First-principles data

- BaTe2Y in P63/mmc: DFT-PBEsol unit cell volume (8 atoms) 268.4 Å³, volume per atom 33.55 Å³
- Ba2NiN2 in Fmmm: r2SCAN+rVV10 unit cell volume 423.1 Å³, number of atoms in the cell 20
- AlBiMg2O6 in R3: SevenNet-l3i5 (machine-learned potential) unit cell volume (hexagonal axes, Z = 3) 331.8 Å³
- ScSiTe3 in P-31m: r2SCAN+D3(BJ) unit cell volume (10 atoms) 304.9 Å³, volume per atom 30.49 Å³
- Tl2VSCl5 in I4mm: DFT-HSE06 unit cell volume (Z = 2) 480.9 Å³, volume per atom 26.71 Å³
- alpha-BeO: DFT-PBE unit cell volume 27.93 Å³, number of atoms in the cell 4
- Bi3GeS7Sb in P3m1: DFT (LDA) unit cell volume 278.6 Å³, number of formula units Z 1
- Ta2W2Cu in I4/mmm: MACE-MPA-0 (machine-learned potential) unit cell volume 162.8 Å³, number of formula units Z 2, volume per atom 16.28 Å³
- AgBS2 in I-42d: DFT-r2SCAN unit cell volume 257.7 Å³, number of atoms in the cell 16
- sodalite-type SeZn: r2SCAN+rVV10 unit cell volume (12 atoms) 336.6 Å³
- CInNb2 MAX phase: DFT-r2SCAN unit cell volume (Z = 2) 126.7 Å³, volume per atom 15.84 Å³
- LuPt2Ni in P4/mmm: DFT-r2SCAN unit cell volume (Z = 1) 63.07 Å³
- B2InN3 in P63/m: rVV10 unit cell volume 138.1 Å³, number of atoms in the cell 12, volume per atom 11.50 Å³
- Cs8Sb in I4/m: DFT-r2SCAN unit cell volume 1810 Å³, number of atoms in the cell 18
- CuAl2-type FeZr2: DFT-PBEsol unit cell volume (12 atoms) 215.5 Å³, volume per atom 17.96 Å³
- InTe3TlYb in Cmcm: r2SCAN+rVV10 unit cell volume 802.6 Å³, number of atoms in the cell 24
- Fr2PdF6 in Fm-3m: DFT-PBEsol unit cell volume 757.6 Å³, number of atoms in the cell 36
- GeP4SnZn2 in I-4: DFT-r2SCAN unit cell volume 339.7 Å³, number of formula units Z 2
- Al2PSb in P3m1: RPBE unit cell volume 103.6 Å³, number of formula units Z 1, volume per atom 25.89 Å³
- rhombohedral Sb2Se3 in R-3m: r2SCAN+rVV10 unit cell volume (hexagonal axes, Z = 3) 407.7 Å³
- elpasolite Br6Cs2NaY in Fm-3m: RPBE unit cell volume 1626 Å³, number of formula units Z 4
- As2PdU in P4/nmm: DFT-HSE06 (remark: doubtful) unit cell volume 154.6 Å³, number of formula units Z 2, volume per atom 19.33 Å³
- Al2B3N5 in C2: PET-MAD-S 1.6 (machine-learned potential) unit cell volume (Z = 2) 150.1 Å³
- Cl6PtSe2 in P-1: PET-OMat-S+D3(BJ) (machine-learned potential) unit cell volume (Z = 1) 241.7 Å³